Calculated properties

TaNb₆Mo [Cmmm] was studied in DFT (r2SCAN), where its shear modulus equals 32.8 GPa, its Young's modulus equals 93.1 GPa, its lateral contraction ratio ν equals 0.42, its theoretical density equals 9.80 g/cm^3, its bulk modulus B equals 188 GPa and its universal anisotropy equals 2.0.
ZnGa₂Al₉ [P4/mmm] was studied in DFT (r2SCAN), where its shear modulus equals 32.2 GPa, its Young's modulus equals 85.8 GPa, its lateral contraction ratio ν equals 0.33, its theoretical density equals 3.88 g/cm^3, its bulk modulus B equals 85.0 GPa and its universal anisotropy equals 0.00.
BaPtGe₂ [Cmcm] was studied in DFT (r2SCAN), where its shear modulus equals 35.0 GPa, its Young's modulus equals 91.0 GPa, its lateral contraction ratio ν equals 0.30, its theoretical density equals 8.48 g/cm^3, its bulk modulus B equals 75.3 GPa and its universal anisotropy equals 0.25.
Within r²SCAN+rVV10, sulvanite-type Cu₃NbS₄ is found to have a shear modulus of 29 GPa and a Young's modulus of 71 GPa.